Q: What does r²SCAN give for cubic CaNi4In (F-43m, #216)?
A: The G is 56.2 GPa, the Young's modulus of elasticity is 147 GPa, the Poisson coefficient is 0.31, the mass density is 7.62 g cm⁻³, the bulk modulus −V(∂P/∂V) is 126 GPa and the universal anisotropic index is 0.12.

Task: estimate the r²SCAN result for rhombohedral NaGaO2 (sodium gallate) (R-3m, #166) (+3% biaxial strain in the (0001) plane).
Answer: min. optical phonon freq. at Γ (imag. as negative) 167.2 cm^-1, average ε∞ 3.412, mean long-wavelength refractive index 1.847 and ne − no -0.213

Task: estimate the r²SCAN + spin-orbit coupling result for mobile holes (h⁺) in rhombohedral Zn3Al2Se6 (R3, #146).
Answer: highest power factor normalised by the relaxation time at 300 K 7.9 ×10¹⁰ W/(m K² s), highest power factor normalised by the relaxation time at 600 K 21 ×10¹⁰ W/(m K² s) and highest power factor normalised by the relaxation time at 900 K 33 ×10¹⁰ W/(m K² s)

Q: What does r²SCAN give for rhombohedral Y2AsP (R-3m, #166)?
A: The V/N is 24 Å3/atom.